First-principles data

[MACE-MPA-0+D3(BJ) (machine-learned potential)] O6 Sr2 Ti1 Zr1 in #12, (001) biaxial strain, ε∥ = +1.6%, ε⊥ = 0: total energy per atom referenced to zero strain = 7.575 meV per atom, ⟨σ∥⟩ (tension positive) = 5.596 GPa